Formula & Symmetry & System & Method & Remark & γ_surf [J m⁻²] \\
\hline
AgMgSr2(110) surface & P4/mmm, #123 & 5.5 Å thick & HSE03+SOC & doubtful: it includes the strain energy of another functional's geometry & 0.41 \\
Be17Ta2(10-10) surface & R-3m, #166 & - & r²SCAN & - & 2.76 \\
Ge4S2SeTe & R3m & (11-20) surface, 3.9 Å film & GGA-PBEsol & - & 0.24 \\
fergusonite yttrium orthoniobate(010) surface & C2/c, #15 & outermost layer 2 O, subsurface Y & r²SCAN & - & 0.81 \\
GaCu6O8(100) surface & Fm-3m, #225 & outermost layer a half layer of Cu2Ga, subsurface 2 O & r²SCAN & - & 1.40 \\
Ga2Rh3Ni(11-20) surface & P-3m1, #164 & outermost layer Ga2Rh3Ni, subsurface Ga2Rh3Ni & r²SCAN & - & 1.88 \\
V2Rh3 & Immm & (001) surface, 13.7 Å film & HSEsol & doubtful: it includes the strain energy of another functional's geometry & 2.50 \\
AlIr3Ge3(102) surface & P41212, #92 & - & r²SCAN & may be polar & 1.71 \\
VNbB(001) surface & I4/mmm, #139 & 6.5 Å thick & GGA-PBEsol & - & 3.19 \\
VNb4S4(310) surface & I4/m, #87 & - & r²SCAN & - & 0.90 \\
RuMg2NdO6(010) surface & Pc, #7 & - & r²SCAN & - & 1.42 \\
Ga3BN2P2(11-20) surface & P3m1, #156 & 8.3 Å thick & PET-OMat-S (machine-learned potential) & - & 0.40 \\
Cd2MgSe3(010) surface & Imm2, #44 & - & r²SCAN+rVV10 & - & 0.49 \\
SrBeF4 & P21/c & (010) surface, ending in SrF over F & r²SCAN & - & 0.67 \\
La4C2Br5(011) surface & Immm, #71 & outermost layer a half layer of Br, subsurface Br and La & r²SCAN+rVV10 & - & 0.36 \\
CoFe6Ge(0001) surface & R-3m, #166 & - & r²SCAN & - & 2.00 \\
Al3Ru6Nb2Ti(001) surface & Immm, #71 & 6.5 Å thick & HSE & doubtful: it includes the strain energy of another functional's geometry & 2.94 \\
Pt4Rh(110) surface & I4/m, #87 & outermost layer a half layer of Rh, subsurface Pt & r²SCAN & - & 2.23 \\
ordered Sr0.5Ca2.5Mg2(110) surface & P4/mmm, #123 & 8.4 Å thick & HSE & doubtful: it includes the strain energy of another functional's geometry & 0.53 \\
MnCo & Pm-3m & (100) surface & r²SCAN & - & 2.32 \\
Sc8LaSr3O16(101) surface & Pm, #6 & - & r²SCAN & - & 1.41 \\
InCo2Dy2(041) surface & Cmmm, #65 & - & r²SCAN & - & 1.23 \\
RbNa2NiO2 & I4/mmm & (100) surface, ending in RbNa2NiO2 over RbNa2NiO2 & r²SCAN & - & 0.45 \\
ZnNiBa2(001) surface & Amm2, #38 & spin-unpolarized & r²SCAN+rVV10 & - & 0.29 \\